{"formula": "ordered Zr0.5Ti0.5TaGe", "sg": "I4mm, #107", "xc": "PBEsol+DMFT", "electronic heat capacity coefficient [mJ/(mol K²)]": 3.720}
{"formula": "Co2 Cu3 Ni2", "sg": "Imm2, #44", "xc": "PBEsol+DMFT", "electronic heat capacity coefficient [mJ/(mol K²)]": 120.19}
{"formula": "Ti3Ru", "sg": "Fm-3m", "xc": "PBEsol+DMFT", "electronic heat capacity coefficient [mJ/(mol K²)]": 24.368}
{"formula": "Cr1 Fe2 Ru1", "sg": "P4/mmm, #123", "xc": "PBEsol+DMFT", "electronic heat capacity coefficient [mJ/(mol K²)]": 20.528}
{"formula": "C1 Cu1 N2", "sg": "R-3m, #166", "xc": "PBEsol+DMFT", "electronic heat capacity coefficient [mJ/(mol K²)]": 4.148}
{"formula": "Al1 C2 Ru1 Zr4", "sg": "P-6m2, #187", "xc": "PBEsol+DMFT", "electronic heat capacity coefficient [mJ/(mol K²)]": 12.176}
{"formula": "Co1 Ru1 Y2", "case": "(110) film, ≈7 Å thick, Co → Pt substitution at the outermost Co sites", "xc": "PBEsol+DMFT", "electronic heat capacity coefficient [mJ/(mol K²)]": 12.024}
{"formula": "Co1 Hf1 Si2 Ta1", "sg": "I-4m2, #119", "xc": "PBEsol+DMFT", "electronic heat capacity coefficient [mJ/(mol K²)]": 20.655}
{"formula": "Mo1 Nb1 Pt6", "sg": "P4/mmm, #123", "xc": "PBEsol+DMFT", "electronic heat capacity coefficient [mJ/(mol K²)]": 43.168}
{"formula": "Si1 Ta1 Ti1", "sg": "P4/nmm, #129", "xc": "PBEsol+DMFT", "electronic heat capacity coefficient [mJ/(mol K²)]": 4.680}
{"formula": "Co6 Ru1", "sg": "C2/m, #12", "case": "ε_biax = -0.5% in the (100) plane", "xc": "PBEsol+DMFT", "electronic heat capacity coefficient [mJ/(mol K²)]": 59.241}
{"formula": "(100) C3 Fe1 La3 surface", "sg": "Cmcm, #63", "case": "d_slab = 8.6 Å", "xc": "PBEsol+DMFT", "electronic heat capacity coefficient [mJ/(mol K²)]": 34.090}
{"formula": "Ag3 Al1 Co4", "sg": "Cm, #8", "xc": "PBEsol+DMFT", "electronic heat capacity coefficient [mJ/(mol K²)]": 80.40}
{"formula": "SrPbHfNbO6", "sg": "P4/nmm", "xc": "PBEsol+DMFT", "electronic heat capacity coefficient [mJ/(mol K²)]": 12.71}
{"formula": "Nb1 Ti5 Zn6", "sg": "Immm, #71", "xc": "PBEsol+DMFT", "electronic heat capacity coefficient [mJ/(mol K²)]": 40.21}
{"formula": "TiPtS4", "sg": "I41md", "xc": "PBEsol+DMFT", "electronic heat capacity coefficient [mJ/(mol K²)]": 2.022}
{"formula": "Co4 Pd1", "sg": "Immm, #71", "xc": "PBEsol+DMFT", "electronic heat capacity coefficient [mJ/(mol K²)]": 86.45}
{"formula": "(001) Nb1 Zr2 surface", "sg": "P4/nmm, #129", "case": "d_slab = 11.3 Å", "xc": "PBEsol+DMFT", "electronic heat capacity coefficient [mJ/(mol K²)]": 10.941}
{"formula": "Al3 Pd1 Ti2", "sg": "R-3m, #166", "case": "cell parameters taken from Zr2PdAl3", "xc": "PBEsol+DMFT", "electronic heat capacity coefficient [mJ/(mol K²)]": 30.630}
{"formula": "V5Ge3", "sg": "P63/mcm", "case": "-1% uniaxial strain along [1-100]", "xc": "PBEsol+DMFT", "electronic heat capacity coefficient [mJ/(mol K²)]": 29.224}
{"formula": "Lu6CoRhNi4", "sg": "I4/mmm", "xc": "PBEsol+DMFT", "electronic heat capacity coefficient [mJ/(mol K²)]": 24.77}
{"formula": "(110) Rh2 Sc1 Zr1 surface", "sg": "Fm-3m, #225", "case": "d_slab = 4.6 Å", "xc": "PBEsol+DMFT", "electronic heat capacity coefficient [mJ/(mol K²)]": 8.928}
{"formula": "Co2 Cu1 Ni1 Pt2", "sg": "I4/mmm, #139", "xc": "PBEsol+DMFT", "electronic heat capacity coefficient [mJ/(mol K²)]": 127.02}
{"formula": "ordered Y2Co2In0.5Ga0.5", "sg": "C2/m, #12", "xc": "PBEsol+DMFT", "electronic heat capacity coefficient [mJ/(mol K²)]": 15.555}
{"formula": "Au1 Ni1 Sr4", "sg": "P4/mmm, #123", "xc": "PBEsol+DMFT", "electronic heat capacity coefficient [mJ/(mol K²)]": 8.304}
{"formula": "Al1 N2 Si1 Ti4", "sg": "P-6m2, #187", "xc": "PBEsol+DMFT", "electronic heat capacity coefficient [mJ/(mol K²)]": 10.296}
{"formula": "antiperovskite Ti3AlN", "case": "+1.2% [001] uniaxial strain", "xc": "PBEsol+DMFT", "electronic heat capacity coefficient [mJ/(mol K²)]": 12.310}
{"formula": "WTiMoS6", "sg": "P3m1", "xc": "PBEsol+DMFT", "electronic heat capacity coefficient [mJ/(mol K²)]": 3.546}
{"formula": "Ni2 Ta1 Te2", "sg": "Pnma, #62", "case": "sheet, 2-layer-thick film", "xc": "PBEsol+DMFT", "electronic heat capacity coefficient [mJ/(mol K²)]": 6.385}
{"formula": "S2 V1", "sg": "R-3m, #166", "case": "ε_biax = -0.8% in the (0001) plane", "xc": "PBEsol+DMFT", "electronic heat capacity coefficient [mJ/(mol K²)]": 7.644}
{"formula": "Al1 Co1 Sn1", "sg": "I4mm, #107", "xc": "PBEsol+DMFT", "electronic heat capacity coefficient [mJ/(mol K²)]": 3.948}
{"formula": "In1 Pd2 Pt1", "sg": "P4/mmm, #123", "xc": "PBEsol+DMFT", "electronic heat capacity coefficient [mJ/(mol K²)]": 5.576}